Calculations on Ag₂AlGaO₄ in Pc with DFT-HSE06 yield a unit cell volume of 213.1 Å³ and a number of formula units Z of 2.
With MACE-MPA-0 (machine-learned potential), we obtain for N₄Nb₂TaV in P6̄m2 a unit cell volume of 83.35 Å³ and a number of atoms in the cell of 8.